Computed values

Within r2SCAN, monoclinic RuSbP (space group P2_1/c, monoclinic) is found to have an unscreened intraband plasma energy of 2.82 eV, a lowest bare plasma energy over all polarisations of 2.50 eV, a lowest plasmon energy of 20.08 eV, an absorptance averaged over the solar spectrum in the opaque limit of 52 %, a VLT (10 nm film) of 33 % and a hyperbolic spectral bandwidth Δ(ħω) of 0.00 eV. Within r2SCAN, orthorhombic Mg8NiSn2 (space group Immm, orthorhombic) is found to have an unscreened intraband plasma energy of 4.14 eV, a lowest bare plasma energy over all polarisations of 3.60 eV, a lowest plasmon energy of 12.20 eV, a Q_LSP (−ε′/ε″) at 633 nm of 0.19, an absorptance averaged over the solar spectrum in the opaque limit of 34 % and a VLT (10 nm film) of 10 %. tetragonal SrRuPdGe2 (space group I-4m2, tetragonal) was studied in r2SCAN, where its unscreened intraband plasma energy equals 3.86 eV, its lowest bare plasma energy over all polarisations equals 3.49 eV, its lowest plasmon energy equals 14.11 eV, its absorptance averaged over the solar spectrum in the opaque limit equals 49 %, its VLT (10 nm film) equals 31 % and its hyperbolic spectral bandwidth Δ(ħω) equals 0.00 eV. Nb2Ni3Al (space group P63/mmc) was studied in r2SCAN, where its unscreened intraband plasma energy equals 3.38 eV, its lowest bare plasma energy over all polarisations equals 3.25 eV, its lowest plasmon energy equals 18.76 eV, its Q_LSP (−ε′/ε″) at 633 nm equals 0.03, its absorptance averaged over the solar spectrum in the opaque limit equals 38 % and its VLT (10 nm film) equals 16 %. L12 MnPd3 was studied in r2SCAN, where its unscreened intraband plasma energy equals 4.22 eV, its lowest plasmon energy equals 8.34 eV, its Q_LSP (−ε′/ε″) at 633 nm equals 0.17, its absorptance averaged over the solar spectrum in the opaque limit equals 34 %, its VLT (10 nm film) equals 19 % and its ⟨ε2^inter⟩ (800–2500 nm) equals 49. monoclinic Zr2Te3 (space group C2/c, monoclinic) was studied in r2SCAN+rVV10, where its unscreened intraband plasma energy equals 3.50 eV, its lowest bare plasma energy over all polarisations equals 2.47 eV, its lowest plasmon energy equals 17.34 eV, its absorptance averaged over the solar spectrum in the opaque limit equals 56 %, its VLT (10 nm film) equals 40 % and its hyperbolic spectral bandwidth Δ(ħω) equals 0.00 eV. rhombohedral Sc4Pd2AgZn (space group R-3m, rhombohedral) was studied in r2SCAN, where its unscreened intraband plasma energy equals 4.80 eV, its lowest bare plasma energy over all polarisations equals 4.60 eV, its lowest plasmon energy equals 12.14 eV, its Q_LSP (−ε′/ε″) at 633 nm equals 0.56, its absorptance averaged over the solar spectrum in the opaque limit equals 40 % and its VLT (10 nm film) equals 58 %. Within r2SCAN, monoclinic Ca3Mg2Ga4 (space group C2/m, monoclinic) is found to have an unscreened intraband plasma energy of 3.51 eV, a lowest bare plasma energy over all polarisations of 2.92 eV, a lowest plasmon energy of 12.06 eV, a Q_LSP (−ε′/ε″) at 633 nm of 0.09, an absorptance averaged over the solar spectrum in the opaque limit of 41 % and a VLT (10 nm film) of 24 %. trigonal NiAl2Si (space group P-3m1, trigonal) was studied in r2SCAN, where its unscreened intraband plasma energy equals 6.53 eV, its lowest bare plasma energy over all polarisations equals 6.06 eV, its lowest plasmon energy equals 17.45 eV, its Q_LSP (−ε′/ε″) at 633 nm equals 0.23, its absorptance averaged over the solar spectrum in the opaque limit equals 38 % and its VLT (10 nm film) equals 26 %. trigonal TlPdTeO6 (space group P-31c, trigonal) was studied in r2SCAN, where its unscreened intraband plasma energy equals 2.07 eV, its lowest bare plasma energy over all polarisations equals 1.98 eV, its lowest plasmon energy equals 20.46 eV, its absorptance averaged over the solar spectrum in the opaque limit equals 74 %, its VLT (10 nm film) equals 72 % and its hyperbolic spectral bandwidth Δ(ħω) equals 0.00 eV. orthorhombic Ba3Ag4Ge4 (space group Immm, orthorhombic) was studied in r2SCAN, where its unscreened intraband plasma energy equals 3.33 eV, its lowest bare plasma energy over all polarisations equals 3.01 eV, its lowest plasmon energy equals 11.06 eV, its absorptance averaged over the solar spectrum in the opaque limit equals 52 %, its VLT (10 nm film) equals 44 % and its hyperbolic spectral bandwidth Δ(ħω) equals 0.00 eV. orthorhombic BaSr3Pd (space group Cmmm, orthorhombic) was studied in r2SCAN+rVV10, where its unscreened intraband plasma energy equals 1.74 eV, its lowest bare plasma energy over all polarisations equals 1.56 eV, its lowest plasmon energy equals 5.26 eV, its Q_LSP (−ε′/ε″) at 633 nm equals 0.88, its absorptance averaged over the solar spectrum in the opaque limit equals 40 % and its VLT (10 nm film) equals 54 %. orthorhombic Nb4Sn2C (space group Pbam, orthorhombic) was studied in r2SCAN, where its unscreened intraband plasma energy equals 2.75 eV, its lowest bare plasma energy over all polarisations equals 2.27 eV, its lowest plasmon energy equals 18.66 eV, its absorptance averaged over the solar spectrum in the opaque limit equals 46 %, its VLT (10 nm film) equals 21 % and its hyperbolic spectral bandwidth Δ(ħω) equals 0.00 eV. Within r2SCAN, triclinic Au4GaSb (space group P-1, triclinic) is found to have an unscreened intraband plasma energy of 7.04 eV, a lowest bare plasma energy over all polarisations of 6.50 eV, a lowest plasmon energy of 10.28 eV, a Q_LSP (−ε′/ε″) at 633 nm of 1.0, an absorptance averaged over the solar spectrum in the opaque limit of 22 % and a VLT (10 nm film) of 18 %. orthorhombic ScTaPt2 (space group Amm2, orthorhombic) was studied in r2SCAN, where its unscreened intraband plasma energy equals 3.60 eV, its lowest bare plasma energy over all polarisations equals 2.57 eV, its lowest plasmon energy equals 13.46 eV, its absorptance averaged over the solar spectrum in the opaque limit equals 44 %, its VLT (10 nm film) equals 23 % and its hyperbolic spectral bandwidth Δ(ħω) equals 0.00 eV. hexagonal Ti4GePN2 (space group P-6m2, hexagonal) was studied in r2SCAN, where its unscreened intraband plasma energy equals 4.01 eV, its lowest bare plasma energy over all polarisations equals 2.75 eV, its lowest plasmon energy equals 16.50 eV, its Q_LSP (−ε′/ε″) at 633 nm equals 0.07, its absorptance averaged over the solar spectrum in the opaque limit equals 41 % and its VLT (10 nm film) equals 22 %.